crystal & space group & functional & elastic Debye temperature [K] \\
\hline
KLuS2 & R-3m & GGA-PBEsol & 296.3 \\
ordered Si$_{0.5}$Ge$_{0.25}$Sn$_{0.25}$ & Fmm2 & GGA-PBEsol & 319.6 \\
TiTaC2 & P4/mmm & GGA-PBEsol & 718.1 \\
YScGaN3 & P3m1 & GGA-PBEsol & 547.8 \\